{"formula": "L1₂-ordered Pd3Ag", "xc": "MACE-MPA-0 (machine-learned potential)", "unit cell volume [Å³]": 63.94, "number of formula units Z": 1}